| compound | symmetry | theory | remark | net magnetic moment [μB/formula unit] |
|---|---|---|---|---|
| MnZnTe₂ | Cm | mBJ | - | 0.00 |
| TaW₃ | P4/mmm | DFT (PBE) | - | 0.00 |
| CoCuBi | F4̄3m | HSE06 hybrid DFT | another spin order may be lower | 2.01 |
| YPt2Al2 | P4/nmm | r2SCAN meta-GGA | - | 0.00 |